Simulation summary

PBE predicts that the Hf-Al-Ga compound Hf$_4$AlGa in I422 has a unit cell volume of 241.0 Å³, a number of formula units Z of 2 and a volume per atom of 20.08 Å³.